a learned potential, harmonic, at constant volume, without any electrons' part, on a structure that the potential relaxed and DFT didn't predicts that Sr4Ga10Ge13 (I-43m) (element: Sr) has a constant-volume heat capacity C_V at 298 K (MLIP, harmonic approximation) of 640 J/(mol K). a learned potential, harmonic, at constant volume, on a structure that the potential relaxed and DFT didn't predicts that 2H-molybdenum(IV) selenide (MoSe2) has a constant-volume heat capacity C_V at 298 K (MLIP, harmonic approximation) of 68.1 J/(mol K). Measurements on it find a heat capacity of 70.6 J/(mol K) (298.15 K). PET-MAD, harmonic, at constant volume, on a structure that the potential relaxed and DFT didn't predicts that Zn2AuSbO6 (P2/m) has a constant-volume heat capacity C_V at 298 K (MLIP, harmonic approximation) of 191 J/(mol K). PET-MAD, harmonic, at constant volume, on a structure that the potential relaxed and DFT didn't predicts that AlHfVO6 (Pna21) has a constant-volume heat capacity C_V at 298 K (MLIP, harmonic approximation) of 157.5 J/(mol K).